Simulation summary

monoclinic Ga2Al3BAs6 [No. 8] | GGA-PBEsol | unit cell volume: 511.8 Å³ | number of formula units Z: 2 | volume per atom: 21.32 Å³
rhombohedral K2InBiCl6 [No. 146] | BEEF-vdW | unit cell volume (hexagonal axes): 1085 Å³ | number of formula units Z: 3
tetragonal Fe5BeB2 [No. 140] | r²SCAN | unit cell volume: 296.6 Å³ | number of atoms in the cell: 32
ScPd4Au5 [P-1] | MACE-MPA-0 (machine-learned potential) | unit cell volume (Z = 1): 170.3 Å³
monoclinic NbW2S4Te2 [No. 8] | r2SCAN+rVV10 | unit cell volume (18 atoms): 378.0 Å³
rhombohedral CoNi2WO6 [No. 146] | SevenNet-l3i5 (machine-learned potential) | unit cell volume (hexagonal axes, 30 atoms): 326.7 Å³ | volume per atom: 10.89 Å³
tetragonal Nb2Ag [No. 140] | GGA-PBEsol | unit cell volume (12 atoms): 213.3 Å³ | volume per atom: 17.78 Å³
Hf3Si [Cmcm] | GGA-PBEsol | unit cell volume: 299.3 Å³ | number of atoms in the cell: 16
trigonal SnSi5Ge6 [No. 156] | PET-MAD-S 1.6 (machine-learned potential) | unit cell volume (12 atoms): 270.3 Å³
cubic Ba2SnTiO6 [No. 225] | MACE-MPA-0 (machine-learned potential) | unit cell volume: 550.7 Å³ | number of atoms in the cell: 40
hexagonal TiFeAs [No. 189] | HSE | unit cell volume: 117.2 Å³ | number of formula units Z: 3 | volume per atom: 13.03 Å³
cubic Y4RuCd [No. 216] | r²SCAN | unit cell volume: 2527 Å³ | number of atoms in the cell: 96 | volume per atom: 26.32 Å³
cubic Mn4IrCo6Si6 [No. 229] | GGA-PBE | unit cell volume: 414.8 Å³ | number of atoms in the cell: 34 | volume per atom: 12.20 Å³
tetragonal YNbO4 [No. 141] | r²SCAN | unit cell volume: 349.9 Å³ | number of formula units Z: 4
monoclinic Ti2CuAl3 [No. 8] | GGA-PBE | unit cell volume: 184.1 Å³ | number of formula units Z: 2 | volume per atom: 15.35 Å³
orthorhombic In3Se2S2 [No. 74] | HSE | unit cell volume: 719.5 Å³ | number of atoms in the cell: 28 | volume per atom: 25.70 Å³
Rb2PbHgF6 [Fm-3m] | r²SCAN | unit cell volume: 811.2 Å³ | number of atoms in the cell: 40
orthorhombic Ca2AcCuS4 [No. 63] | r²SCAN | unit cell volume: 726.4 Å³ | number of formula units Z: 4 | volume per atom: 22.70 Å³
monoclinic K2Os2O9 [No. 15] | r²SCAN | unit cell volume: 920.9 Å³ | number of atoms in the cell: 52
tetragonal InTe | r²SCAN | unit cell volume: 533.0 Å³ | number of formula units Z: 8
orthorhombic W3Nb [No. 63] | GGA-PBEsol | unit cell volume: 257.0 Å³ | number of atoms in the cell: 16
trigonal HfSnO [No. 156] | SCAN+rVV10 | unit cell volume: 60.36 Å³ | number of formula units Z: 1 | volume per atom: 20.12 Å³
HgMg3S2Se2 [Pmm2] | GGA-PBEsol | unit cell volume: 199.5 Å³ | number of formula units Z: 1
tetragonal Ti2Ir5GaB2 [No. 127] | r²SCAN | unit cell volume: 257.4 Å³ | number of formula units Z: 2